formula	theory	remark	mean Born charge (Al) [e]	mean Born charge (O) [e]	mean Born charge (Si) [e]
non-crystalline Si30.2Al3.7O66	r²SCAN+rVV10	a learned potential made the glass	2.59	-1.61	3.20